DFT results

| Formula | Symmetry | Case | Theory | Result |
|---|---|---|---|---|
| orthorhombic SiP2 | Pbam, No. 55 | neutral missing Si atom (site 2 of 2), 48-atom simulation cell | PBE+D3(BJ) | mean outward shift of the defect site's first shell of neighbours -0.602 Å; largest shift of a host atom 2.152 Å |
| monoclinic Ni2GeSi | P21/m, No. 11 | - | DFT (PBE) | formation energy -0.40 eV per atom |
| monoclinic WTeO5 | P21, No. 4 | - | r2SCAN+rVV10 | volume 13.7 Å³ per atom |
| TiMoN2 | P-3m1 | on the lattice of ZrMoN2 | DFT-LDA | mean Fermi velocity 3.368 10⁵ m/s |